crystal	symmetry	functional	result
Na3Tl3GeI8	R-3m	r2SCAN+rVV10	unit cell volume (hexagonal axes, Z = 3) 1742 Å³
Pt₂Te₂Se₃S₅	P1, #1	r2SCAN+rVV10	cell volume V 275.2 Å³; number of formula units Z 1
Co₂Mn₂Ti₂GeSi	P4̄m2, #115	r2SCAN meta-GGA	conventional cell volume (8 atoms) 93.68 Å³; volume per atom 11.71 Å³
Sn₂AuCu₂	P3m1, #156	SOGGA	unit-cell volume 89.68 Å³; number of formula units Z 1
Cr₂AgNa₂O₈	P1̄, #2	HSE06 hybrid DFT	volume of the conventional unit cell 200.8 Å³; number of atoms in the cell 13
HgV₂O₆ (mercury(II) metavanadate)	Amm2, #38	SevenNet-l3i5+D3(BJ) (machine-learned potential)	unit cell volume 327.1 Å³; number of atoms in the cell 18
Ir₃Nd	R3̄m, #166	r2SCAN meta-GGA	cell volume V (hexagonal axes, 36 atoms) 654.1 Å³; volume per atom 18.17 Å³
α-sodium cobalt oxide	-	MACE-MPA-0 (machine-learned potential)	conventional cell volume (hexagonal axes, Z = 3) 120.2 Å³
SnHgCu₂SSe₃	Aem2, #39	PET-OMat-S (machine-learned potential)	volume of the conventional unit cell (32 atoms) 792.0 Å³
AuBaSi	P6̄m2, #187	HSEsol	conventional cell volume (Z = 1) 79.34 Å³
AuSnNb2S4	P-3m1	r2SCAN meta-GGA	volume of the conventional unit cell (8 atoms) 159.8 Å³
Rb3Tb2TmTe6	C2/m	r2SCAN+rVV10	unit cell volume 876.2 Å³; number of atoms in the cell 24
TaPd2In	P4/mmm	OFR2	unit cell volume (4 atoms) 66.08 Å³
AgPt₆Sc	P4/mmm, #123	r2SCAN meta-GGA	cell volume (Z = 1) 125.7 Å³; volume per atom 15.71 Å³
Ba4SbTe2I	I4/mmm	mBEEF	unit-cell volume (Z = 2) 728.0 Å³; volume per atom 45.50 Å³
TiHf₂O₆	Immm, #71	PET-OMAD-S (machine-learned potential)	unit cell volume (18 atoms) 182.1 Å³; volume per atom 10.12 Å³